DFT results

Compound & Symmetry & Method & Result \\
\hline
TiCu$_2$ & P6/mmm & SevenNet-l3i5 (machine-learned potential) & volume of the unit cell 40.24 Å³; number of formula units Z 1; volume per atom 13.41 Å³ \\
CaRh$_6$Bi$_4$ & P$\bar{6}$m2 & r2SCAN & unit cell volume 216.1 Å³; number of formula units Z 1 \\